| Compound | Space group | Case | Theory | Result |
|---|---|---|---|---|
| trigonal Al₂BP₃ | P3m1 | (0001) in-plane biaxial strain of -1.6% | DFT-PBEsol | lowest optical phonon at the zone centre (negative if imaginary) 86.00 cm⁻¹; mean lattice thermal conductivity at 300 K 36.69 W/(m K); lattice thermal conductivity across the c axis at 300 K 37.96 W/(m K); lattice thermal conductivity along the c axis at 300 K 34.17 W/(m K); mean lattice thermal conductivity at 300 K with a single isotope of each element 36.90 W/(m K) |
| ZnPdO2 | Pmna | - | DFT-PBE | lowest optical phonon at the zone centre (negative if imaginary) -36.80 cm⁻¹ |
| tetragonal W₂Nb | I4/mmm | - | DFT-PBEsol | lowest optical phonon at the zone centre (negative if imaginary) 160.1 cm⁻¹; resistivity from phonons at 300 K (in the basal plane) 3.203 μΩ cm; resistivity from phonons at 300 K (along c) 3.854 μΩ cm; electron-phonon coupling constant λ 0.164; electrons' mean free path at 300 K 28.69 nm |
| Ir2RhPt | P4mm | - | DFT-r2SCAN | lowest optical phonon at the zone centre (negative if imaginary) 90.86 cm⁻¹ |